We ran r²SCAN on Y2CoPt3Al4 (P-4m2) and found that its Y 4d electron count per atom (filled states) is 1.9, its E_F-referenced center of mass of the occupied Y 4d partial DOS is -2.58 eV, its Co 3d electron count per atom (filled states) is 7.9, its E_F-referenced center of mass of the occupied Co 3d partial DOS is -1.69 eV, its Pt 5d electron count per atom (filled states) is 9.1 and its E_F-referenced center of mass of the occupied Pt 5d partial DOS is -4.07 eV.